At the r²SCAN+rVV10 level, the 121Sb Mössbauer spectrum of La6Bi3SbSe2 (space group C2/m) shows an isomer shift against InSb (Sb) of 1.11 mm/s, a quadrupole coupling (Sb) of 0.94 mm/s, a field gradient Vzz (Sb) of -2.15 ×10²¹ V/m² and a field gradient's asymmetry (Sb) of 0.13.
At the r²SCAN+rVV10 level, the 121Sb Mössbauer spectrum of KCaSbS4 (space group P21/m) shows an isomer shift against InSb (Sb) of 3.02 mm/s, a quadrupole coupling (Sb) of 1.13 mm/s, a field gradient Vzz (Sb) of -2.58 ×10²¹ V/m² and a field gradient's asymmetry (Sb) of 0.69.
At the r2SCAN level, the 121Sb Mössbauer effect in Ti₅Al₂Sb (titanium aluminum antimonide) (space group I4/mcm, tetragonal) shows an isomer shift against InSb (Sb) of 2.37 mm/s, a quadrupole coupling (Sb) of -0.87 mm/s, a field gradient Vzz (Sb) of 1.98 ×10²¹ V/m² and a field gradient's asymmetry (Sb) of 0.16.
At the r2SCAN level, the 121Sb Mössbauer effect in ZnNi₂SbO₆ (space group R3, rhombohedral) shows an isomer shift against InSb (Sb) of 7.10 mm/s, a quadrupole coupling (Sb) of -2.26 mm/s, a field gradient Vzz (Sb) of 5.16 ×10²¹ V/m² and a field gradient's asymmetry (Sb) of 0.38.
At the r2SCAN level, the 121Sb Mössbauer effect in NbV₂Sb (niobium vanadium antimonide) (space group Ama2, orthorhombic) shows an isomer shift against InSb (Sb) of 3.42 mm/s, a quadrupole coupling (Sb) of -1.34 mm/s, a field gradient Vzz (Sb) of 3.06 ×10²¹ V/m² and a field gradient's asymmetry (Sb) of 0.16.
According to r2SCAN, the 121Sb Mössbauer effect in stibivanite-2O (VSb₂O₅) has an isomer shift against InSb (Sb) of -3.90 mm/s, a quadrupole coupling (Sb) of 16.34 mm/s, a field gradient Vzz (Sb) of -37.3 ×10²¹ V/m² and a field gradient's asymmetry (Sb) of 0.25.
According to r²SCAN+rVV10, the 121Sb Mössbauer effect in La₄SbS₃ (space group Pmmm, orthorhombic) has an isomer shift against InSb (Sb) of 1.04 mm/s, a quadrupole coupling (Sb) of 0.99 mm/s, a field gradient Vzz (Sb) of -2.26 ×10²¹ V/m² and a field gradient's asymmetry (Sb) of 0.08.
At the r²SCAN+rVV10 level, the 121Sb Mössbauer effect in CsRb₂InSb₂ (cesium rubidium indium antimonide) (space group Ibam, orthorhombic) shows an isomer shift against InSb (Sb) of 0.37 mm/s, a quadrupole coupling (Sb) of 10.95 mm/s, a field gradient Vzz (Sb) of -25.0 ×10²¹ V/m² and a field gradient's asymmetry (Sb) of 0.28.